Formula  Symmetry  System  Functional  Remark  Result
ZrTa$_5$C$_5$  C2/m, #12  -  r2SCAN  -  zirconium electric field gradient (V$_{zz}$) 1.75 ×10²¹ V/m²; EFG asymmetry (Zr) 0.13; abs(C$_Q$) for Zr 7.43 MHz; position of the highest-frequency peak in the zirconium NQR spectrum 2.22 MHz
Mg$_2$In$_2$Se$_5$  P-3m1, #164  T/K = 300  r2SCAN+rVV10  -  median group velocity v$_g$ of the heat carriers in the most thermally resistive direction 1.2 km/s; median relaxation time τ of the heat carriers in the most thermally resistive direction 53 ps
Hf$_2$ON$_2$  C2/c, #15  -  r2SCAN  -  mean Bader basin volume V$_{Bader}$ of Hf 10.7 Å³; mean Bader basin volume V$_{Bader}$ of O 12.9 Å³; mean Bader basin volume V$_{Bader}$ of N 14.2 Å³
In$_3$AlSb$_4$  P-43m, #215  conduction electrons  r2SCAN+SOC  The undoped crystal's own electrons and holes change the coefficient by 10 μV/K or more up to 10¹⁸ per cm³ at 900 K, and the second set's often at heavier doping and lower temperature too. Those values hang on the gap, and on giving electrons and holes the same relaxation time. r2SCAN usually makes a gap too narrow. HSE06 gives these bands a gap of 0.60 eV  absolute Seebeck coefficient S(T = 300 K) at doping level N = 1e+18 cm⁻³ -106 uV/K; absolute Seebeck coefficient S(T = 300 K) at doping level N = 1e+19 cm⁻³ -54 uV/K; absolute Seebeck coefficient S(T = 300 K) at doping level N = 1e+20 cm⁻³ -65 uV/K
Nb$_2$Mn$_{21}$B$_6$  Fm-3m, #225  -  r2SCAN  -  g(E$_F$) 0.61 per eV per atom
NbRu$_2$Cu  P4/mmm, #123  -  r2SCAN  -  product of resistivity and electron mean free path in the ab plane 6.520 10⁻¹⁶ Ω m²; ρλ product along [001] 12.48 10⁻¹⁶ Ω m²
cubic GeTe (100) with an Er (0001) overlayer  -  -  r2SCAN+rVV10  -  shortest film–substrate distance 2.93 Å; interface dipole potential -0.80 eV
C$_{15}$H$_{15}$NO$_8$  P-1, #2  H monovacancy, 2i site, fractional coordinates 0.33, 0.85, 0.48, in equilibrium with the competing phases the host would decompose into  r2SCAN+rVV10 with HSE06 band edges  -  formation energy with the Fermi level at midgap 2.12 eV
SrPa$_2$Se$_5$  I4/mcm, #140  -  r2SCAN+rVV10  -  μ_0M_s 0.11 T; electron spin polarisation at ε$_F$ 100 %
La$_6$MoO$_{12}$  R-3, #148  -  r2SCAN  -  wavenumber of the highest-lying longitudinal polar phonon 632 cm⁻¹
Sr$_2$AgSi  R3m, #160  -  r2SCAN+rVV10  -  interband imaginary permittivity ε″ at 0.5 eV 28; interband imaginary permittivity ε″ at 0.75 eV 20; interband imaginary permittivity ε″ at 1 eV 14; interband imaginary permittivity ε″ at 1.25 eV 20; interband imaginary permittivity ε″ at 1.5 eV 12; interband imaginary permittivity ε″ at 2 eV 8.4
BaAg2SiSe4  I-42m  -  r2SCAN+SOC  The undoped crystal's own electrons and holes change the coefficient by 10 μV/K or more up to 10¹⁸ per cm³ at 900 K, and the second set's often at heavier doping and lower temperature too. Those values hang on the gap, and on giving electrons and holes the same relaxation time. r2SCAN usually makes a gap too narrow. HSE06 gives these bands a gap of 1.21 eV  n$_i$(600 K) 1.2e+16 per cm³; n$_i$(900 K) 2.4e+17 per cm³